DFT results

formula, symmetry, case, method, result
triclinic C₄H₅N₃Te, P-1, -, HSE03+SOC, calculated smallest direct gap 3.496 eV; hole mass (harmonic mean over directions) 2.390 m_e
Tl2Al2Se3Te, Pm, -, HSE06+D3(BJ), calculated smallest direct gap 1.244 eV
LaH2I, P-3m1, "sheet, 1 layer", rVV10, calculated smallest direct gap 2.648 eV
monoclinic Cl₄CsIn₂Tl, P2/m, -, HSE06, calculated smallest direct gap 3.181 eV